tetragonal ZrSiSe(001)/tetragonal Cu2CdSnTe4(103) interface by r²SCAN+rVV10 -> smallest cross-interface atomic separation 2.41 Å, dipole potential step across the interface 0.13 eV
Fd-3m HfMo2(110) on C2/m Zn2V2O7(021) by r²SCAN+rVV10 -> smallest cross-interface atomic separation 2.03 Å, dipole potential step across the interface -1.71 eV
hexagonal Tb(0001)/hexagonal CuScO2(10-10) interface by r²SCAN+rVV10 -> smallest cross-interface atomic separation 2.17 Å, dipole potential step across the interface -0.40 eV
tetragonal Zr2Ni(110)/cubic LiBr(100) interface by r²SCAN+rVV10 -> smallest cross-interface atomic separation 2.89 Å, dipole potential step across the interface 0.45 eV
cubic Ta(100)/hexagonal CuI(11-20) interface, fit 2 by r²SCAN+rVV10 -> smallest cross-interface atomic separation 2.64 Å, dipole potential step across the interface -0.292 eV
orthorhombic Ga(100)/cubic BP(110) interface by r²SCAN+rVV10 -> smallest cross-interface atomic separation 2.13 Å, dipole potential step across the interface -1.07 eV
TiSi2(111) [Fddd]/trigonal Si3N4(10-10) interface by r²SCAN+rVV10 -> smallest cross-interface atomic separation 1.74 Å, dipole potential step across the interface 0.47 eV
tetragonal YSi2(001)/orthorhombic GaO2H(100) interface by r²SCAN+rVV10 -> smallest cross-interface atomic separation 2.38 Å, dipole potential step across the interface 0.81 eV
orthorhombic NiSb2(101)/hexagonal CdS(10-10) interface by r²SCAN+rVV10 -> smallest cross-interface atomic separation 2.46 Å, dipole potential step across the interface -0.303 eV
P21/m ZrTe3(10-1) on F-43m GaN(110) by r²SCAN+rVV10 -> smallest cross-interface atomic separation 2.15 Å, dipole potential step across the interface -0.264 eV
cubic Fe(110)/cubic ZnSe(110) interface by r²SCAN+rVV10 -> smallest cross-interface atomic separation 2.44 Å, dipole potential step across the interface 0.866 eV
cubic MgAu(110)/orthorhombic AlGaN2(010) [wurtzite (10-10)] interface, fit 2 by r²SCAN+rVV10 -> smallest cross-interface atomic separation 2.11 Å, dipole potential step across the interface -0.689 eV
Pnma NiGe(101) on R-3m YOF(0001) by r²SCAN+rVV10 -> smallest cross-interface atomic separation 2.37 Å, dipole potential step across the interface 0.53 eV
cubic Ta(100)/rhombohedral AgScO2(01-12) interface by r²SCAN+rVV10 -> smallest cross-interface atomic separation 2.04 Å, dipole potential step across the interface 1.30 eV
hexagonal Ti2AlC(0001)/tetragonal Cu2CdSiTe4(103) interface by r²SCAN+rVV10 -> smallest cross-interface atomic separation 2.47 Å, dipole potential step across the interface 0.14 eV
cubic HfRu(110)/rhombohedral CaCN2(01-12) interface by r²SCAN+rVV10 -> smallest cross-interface atomic separation 2.28 Å, dipole potential step across the interface 2.22 eV
P3121 GeO2(10-10) on R-3 CaPtF6(01-12) by r²SCAN+rVV10 -> smallest cross-interface atomic separation 1.87 Å
cubic YPt2(110)/cubic Cu3NbS4(110) interface by r²SCAN+rVV10 -> smallest cross-interface atomic separation 2.35 Å
cubic PrPt2(110)/cubic ScPdSb(110) interface by r²SCAN+rVV10 -> smallest cross-interface atomic separation 2.52 Å, dipole potential step across the interface -0.56 eV
rhombohedral BaTiO3(11-20)/tetragonal Si3Ge(112) [diamond structure (110)] interface by r²SCAN+rVV10 -> smallest cross-interface atomic separation 1.69 Å
monoclinic TaAs2(20-1)/trigonal HfS2(0001) interface by r²SCAN+rVV10 -> smallest cross-interface atomic separation 3.28 Å, dipole potential step across the interface -0.157 eV
cubic YPt2(100)/tetragonal BaWO4(001) interface by r²SCAN+rVV10 -> smallest cross-interface atomic separation 2.21 Å, dipole potential step across the interface 0.49 eV
Pbcn FeAl3Si2(001) on P42/mnm GeO2(110) by r²SCAN+rVV10 -> smallest cross-interface atomic separation 1.89 Å, dipole potential step across the interface -0.810 eV
cubic LaPt2(111)/hexagonal BN(0001) interface by r²SCAN+rVV10 -> smallest cross-interface atomic separation 2.98 Å
cubic ZrIr3(111)/tetragonal CdAs2(100) interface by r²SCAN+rVV10 -> smallest cross-interface atomic separation 2.41 Å, dipole potential step across the interface 0.45 eV
P3221 SiO2(01-11) on Pn-3m Ag2O(110) by r²SCAN+rVV10 -> smallest cross-interface atomic separation 1.61 Å
tetragonal AlGaAs2(001) [zincblende (100)]/tetragonal MgGeP2(001) interface by r²SCAN+rVV10 -> min. cross-interface atomic distance 2.38 Å
Pm-3m Sc3InN(100) on R-3m Bi2GeTe4(0001) by r²SCAN+rVV10 -> smallest cross-interface atomic separation 2.90 Å
tetragonal ZrSiS(001)/rhombohedral NaInS2(10-14) interface by r²SCAN+rVV10 -> smallest cross-interface atomic separation 3.23 Å, dipole potential step across the interface 0.05 eV
hexagonal TaB2(0001)/orthorhombic PdF4(100) interface by r²SCAN+rVV10 -> smallest cross-interface atomic separation 1.88 Å
I4/mmm NbPd3(112) on P-3m1 BaMg2Sb2(0001) by r²SCAN+rVV10 -> smallest cross-interface atomic separation 2.61 Å, dipole potential step across the interface 1.73 eV
Pm-3m ScAl3(111) on P-3m1 La2O3(0001) by r²SCAN+rVV10 -> smallest cross-interface atomic separation 1.92 Å, dipole potential step across the interface 2.20 eV